Task: estimate the r2SCAN meta-GGA result for Sc₂In (space group P6₃/mmc, #194).
Answer: cell volume (6 atoms) 138.2 Å³

Q: What does GGA-PBEsol give for BaMg2 (space group P63/mmc)?
A: The cell volume (Z = 4) is 388.4 Å³.

Task: estimate the BLYP result for Pd3Pt3Si2 (space group Pmmm).
Answer: cell volume 125.5 Å³ and number of atoms in the cell 8

Q: What does optB88-vdW give for Lu₆AlGaN₂ (space group Fm3̄m, #225)?
A: The cell volume (40 atoms) is 781.3 Å³.

Task: estimate the GGA-PBEsol result for Sn₂SeS (space group P4/mmm, #123).
Answer: cell volume 99.79 Å³ and number of atoms in the cell 4

Task: estimate the r2SCAN meta-GGA result for LaRuGe (space group P4/nmm, #129).
Answer: cell volume 133.2 Å³ and number of formula units Z 2

Task: estimate the MACE-MPA-0 (machine-learned potential) result for Pr (space group P6₃/mmc, #194).
Answer: cell volume 73.41 Å³, number of atoms in the cell 2 and volume per atom 36.71 Å³

Task: estimate the r²SCAN+rVV10 result for LiAlTe3 (space group Cc).
Answer: cell volume (Z = 4) 651.0 Å³

Task: estimate the SevenNet-l3i5 (machine-learned potential) result for LiUO₃ (space group R3̄c, #167).
Answer: cell volume (hexagonal axes, Z = 6) 394.8 Å³ and volume per atom 13.16 Å³

Task: estimate the DFT-LDA result for GeSiO₄ (space group Cmmm, #65).
Answer: cell volume 100.9 Å³ and number of atoms in the cell 12

Q: What does rSCAN give for TaW2B4 (space group Immm)?
A: The cell volume is 137.2 Å³, the number of atoms in the cell is 14 and the volume per atom is 9.802 Å³.

Q: What does PET-MAD-S 1.6+D3(BJ) (machine-learned potential) give for CuC2N3 (space group Cmcm)?
A: The cell volume is 315.0 Å³ and the number of atoms in the cell is 24.

Task: estimate the r²SCAN+rVV10 result for Cs₂NaGdSb₂ (space group Ibam, #72).
Answer: cell volume (Z = 4) 1000 Å³ and volume per atom 41.68 Å³

Task: estimate the GGA-PBEsol result for Pb₂SeS₃ (space group Pma2, #28).
Answer: cell volume 284.9 Å³ and number of formula units Z 2

Task: estimate the GGA-PBEsol result for RbAuS (space group Cmcm, #63).
Answer: cell volume (12 atoms) 352.5 Å³

Q: What does GGA-PBEsol give for SnPtTe₄ (space group P2/m, #10)?
A: The cell volume is 161.7 Å³ and the number of atoms in the cell is 6.

Q: What does r2SCAN meta-GGA give for Sn₄SeS₄ (space group I4/m, #87)?
A: The cell volume (18 atoms) is 454.9 Å³ and the volume per atom is 25.27 Å³.

Q: What does r2SCAN meta-GGA give for CuAlS2 (space group P-4m2)?
A: The cell volume is 73.28 Å³, the number of atoms in the cell is 4 and the volume per atom is 18.32 Å³.

Q: What does r²SCAN+rVV10+SOC give for CdGe2I6 (space group C2/m)?
A: The cell volume (18 atoms) is 644.2 Å³ and the volume per atom is 35.79 Å³.

Q: What does rev-vdW-DF2 give for Hf₃ZrSe₃Te₅ (space group P3m1, #156)?
A: The cell volume is 336.5 Å³ and the number of formula units Z is 1.

Task: estimate the GGA-PBE result for SnAs₂S₂Te₂ (space group I4̄m2, #119).
Answer: cell volume 361.6 Å³ and number of atoms in the cell 14

Task: estimate the r2SCAN meta-GGA result for NaEuMo2O8 (space group I-4).
Answer: cell volume (24 atoms) 310.8 Å³

Q: What does GGA-PBEsol give for LiBa₂CuSb₂ (space group P6̄m2, #187)?
A: The cell volume (Z = 1) is 175.1 Å³.

Task: estimate the r²SCAN+D3(BJ) result for C₄H₁₅B₁₁Br₆Pb (space group P1̄, #2).
Answer: cell volume 1010 Å³ and number of formula units Z 2

Task: estimate the r²SCAN+U+rVV10 result for CoSn2O6 (space group Pbcn).
Answer: cell volume (Z = 4) 383.8 Å³

Task: estimate the PET-OMat-S (machine-learned potential) result for MgCd₄S₂Se₃ (space group Imm2, #44).
Answer: cell volume (20 atoms) 554.1 Å³

Q: What does GGA-PBEsol give for InGa₂As₃ (space group P3m1, #156)?
A: The cell volume is 147.2 Å³, the number of atoms in the cell is 6 and the volume per atom is 24.54 Å³.

Task: estimate the PET-OMat-S (machine-learned potential) result for YTi₂Fe₃ (space group P4/mmm, #123).
Answer: cell volume (6 atoms) 87.20 Å³

Task: estimate the r²SCAN+rVV10 result for CaMgSn₂P₄O₁₆ (space group C2/m, #12).
Answer: cell volume 566.7 Å³, number of atoms in the cell 48 and volume per atom 11.81 Å³

Q: What does PET-MAD-S 1.6 (machine-learned potential) give for CdY₂Ag (space group P4/mmm, #123)?
A: The cell volume (Z = 1) is 99.78 Å³.

Task: estimate the PET-OMAD-S (machine-learned potential) result for HfTa₅Ag₂ (space group P4̄m2, #115).
Answer: cell volume 141.8 Å³ and number of formula units Z 1

Task: estimate the r²SCAN+rVV10 result for TaO₂Cl (space group Cmcm, #63).
Answer: cell volume 287.2 Å³ and number of formula units Z 4